According to r2SCAN+SOC, Ga3AuSc2 (P3m1) has a volume of 18.2 Å³/atom.
At the r2SCAN level, Ag3SrO4 (Pm-3n) shows a states at the Fermi level per eV per atom of its element (Ag 4d) of 0.37, a states at the Fermi level per eV per atom of its element (Sr 4d) of 0.014 and a states at the Fermi level per eV per atom of its element (O 2p) of 0.39.